Simulation summary

Compound & Symmetry & System & Functional & Remark & Result \\
\hline
BN & F-43m & S on N's site next to Si on B's site & HSE & shallow levels aren't counted & highest stable charge state 2 e; most negative stable charge state 0 e \\
C$_6$H$_4$CoN$_4$O$_2$ & P2$_1$2$_1$2$_1$ & - & r²SCAN+rVV10 & - & elastic stiffness constant C$_{44}$ 17.2 GPa; elastic stiffness constant C$_{55}$ 8.4 GPa; elastic stiffness constant C$_{66}$ 9.0 GPa \\
bilayer manganite Ca$_2$LaMn$_2$O$_7$ & - & - & r²SCAN+U & - & calculated bandgap energy 0.00 eV \\
Sr$_2$HfO$_4$ & P4$_2$/ncm & - & r²SCAN & - & u$_{rms}$ of Sr along c at 298 K 0.072 Å; rms displacement of Sr perpendicular to c at 298 K 0.093 Å; u$_{rms}$ of Hf along c at 298 K 0.070 Å; rms displacement of Hf perpendicular to c at 298 K 0.055 Å; u$_{rms}$ of O along c at 298 K 0.096 Å; rms displacement of O perpendicular to c at 298 K 0.105 Å \\
GaN & - & Ti interstitial & r²SCAN with HSE06 band edges & further charges may be stable & ZPL for capture of a valence-band hole (initial charge state +2) 1.77 eV; mean phonon energy E$_{ph}$ for capture of a hole by the +2 charge state 66 meV; classical barrier height E$_b$ for nonradiative h⁺ capture at q = +2 0.44 eV; luminescence band maximum for radiative capture of a hole by the defect with charge +2 1.09 eV \\
Ca$_3$Ni$_2$Sn$_3$ & Cmcm & - & r²SCAN & - & ε″ (interband, 0.5 eV) 41; ε″ (interband, 0.75 eV) 30; ε″ (interband, 1 eV) 20; ε″ (interband, 1.25 eV) 16; ε″ (interband, 1.5 eV) 16; ε″ (interband, 2 eV) 15 \\
RbH$_5$P$_2$O$_8$ & C2/c & - & HSE & - & optical dielectric constant 2.18; refraction index 1.48; double refraction 0.057; below-bandgap Fresnel reflectance 0.037; electronic polarizability volume 12.6 Å³ per formula unit \\
MgGeTeO$_6$ & P-31c & Ge on the Te site & r²SCAN with HSE06 band edges & further charges may be stable & 0–0 transition energy for electron capture starting from charge state -1 1.98 eV; E$_{rel}$ (e⁻ capture at q = -1) 1.19 eV; ⟨ħω⟩ (e⁻ capture, initial q = -1) 61 meV; HR factor S, lower limit (e⁻ capture, charge state -1) 19.6; classical electron capture barrier ΔE$_b$ (initial charge -1) 0.13 eV; luminescence peak if a centre of charge -1 captures an electron radiatively 0.79 eV \\
MgZrPdZn & F-43m & - & r²SCAN+SOC & - & volume 17.3 Å³ per atom \\
CdSn3O4 & Amm2 & +2% biaxial strain in the (001) plane & r²SCAN+D3(BJ) & - & lowest Γ-point phonon frequency excluding acoustic modes (imaginary reported as negative) 74.85 cm^-1 \\
Co$_2$Rh$_3$Ir$_4$ & C2/m & - & r²SCAN & - & mean Bader atomic volume of cobalt 10.4 Å^3; mean Bader atomic volume of rhodium 13.7 Å^3; mean Bader atomic volume of iridium 15.0 Å^3 \\
LaCuAsP & I4/mmm & - & r²SCAN & - & mean Bader atomic volume of lanthanum 21.0 Å^3; mean Bader atomic volume of copper 12.2 Å^3; mean Bader atomic volume of arsenic 24.1 Å^3; mean Bader atomic volume of phosphorus 22.0 Å^3 \\
Ni$_2$CuAl & I4/mmm & +0.5% biaxial strain parallel to (001) & r²SCAN & without LO-TO splitting & ω$_{max}$(Γ) 335 cm^-1 \\
montroydite (HgO) & Pnma & free holes & r²SCAN + spin-orbit coupling & - & Seebeck coefficient (1e+18 cm⁻³ doping, 300 K) 656 uV/K; Seebeck coefficient (1e+19 cm⁻³ doping, 300 K) 459 uV/K; Seebeck coefficient (1e+20 cm⁻³ doping, 300 K) 268 uV/K; Seebeck coefficient (1e+21 cm⁻³ doping, 300 K) 115 uV/K \\
BaLaCo$_4$P$_4$ & P4/mmm & - & r²SCAN & - & (ρλ)_max (worst transport axis) 104 ×10⁻¹⁶ Ω m² \\
Cu$_2$CdGeTeS$_3$ & Cm & (001) slab & r²SCAN+rVV10 & - & surface formation energy 0.47 J m⁻² \\
Ca$_4$Pu$_3$ZrN$_8$ & R-3m & - & r²SCAN & - & volume 14.6 Å³ per atom \\
YbPdIn & P-62m & - & r²SCAN & - & occupation n_5d per Yb atom 1.8; centroid of the occupied Yb 5d PDOS (E$_F$ = 0) -2.98 eV; occupation n_4f per Yb atom 13.7; centroid of the occupied Yb 4f PDOS (E$_F$ = 0) -0.34 eV; occupation n_4d per Pd atom 9.3; centroid of the occupied Pd 4d PDOS (E$_F$ = 0) -3.25 eV \\
Sr$_4$Rh$_3$Zn & Pmm2 & - & r²SCAN & - & magnetic transition temperature from mean-field theory (MFT) 178 K; θ$_{CW}$ 177 K; spin-wave bandwidth 674 meV \\
SrTaO$_2$N & Cc & - & r²SCAN & - & effective mass of electrons along the crystallographic b axis 0.57 m_e; m$_e$* along c 0.58 m_e; electron effective mass m$_e$* along the a direction 2.0 m_e \\
Fdd2 Ba3P4(100) on P63/mmc MoSe2(0001) & - & - & r²SCAN+rVV10 with HSE06 band edges & - & E$_v$(Ba$_3$P$_4$) - E$_v$(MoSe$_2$) -0.0309 eV; E$_c$(Ba$_3$P$_4$) - E$_c$(MoSe$_2$) -0.362 eV \\
Zr$_2$(PO$_4$)$_2$(SO$_4$) & Cc & - & r²SCAN & - & ε$_s$ 8.1 \\
KBiS2 & R-3m & Ni on Bi's site, in the growth that favours it most & r²SCAN+rVV10 with HSE06 band edges & further charges may be stable & E$_f$(q = +3, E$_F$ = E$_{VBM}$) 0.05 eV; E$_f$(q = +2, E$_F$ = E$_{VBM}$) 0.36 eV; E$_f$(q = +1, E$_F$ = E$_{VBM}$) 1.09 eV; E$_f$(q = 0, E$_F$ = E$_{VBM}$) 1.63 eV; E$_f$(q = -1, E$_F$ = E$_{VBM}$) 2.26 eV; E$_f$(q = -2, E$_F$ = E$_{VBM}$) 4.69 eV \\
Ti$_5$Si$_4$ & P4$_1$2$_1$2 & neutral vacant Ti site, Ti-rich growth, Wyckoff site 8b at x = 0.0, y = 0.85, z = 0.12 & r²SCAN & - & formation energy E$_f$ 3.06 eV \\